Computed values

r²SCAN gives tetragonal thulium iron silicide Tm<sub>2</sub>Fe<sub>3</sub>Si<sub>5</sub> (P4/mnc, tetragonal) a DOS(E<sub>F</sub>) of 0.29 per eV per atom.
r²SCAN gives orthorhombic Ca-Pt-Au compound Ca<sub>7</sub>Pt<sub>2</sub>Au<sub>2</sub> (Imm2, orthorhombic) a DOS(E<sub>F</sub>) of 0.42 per eV per atom.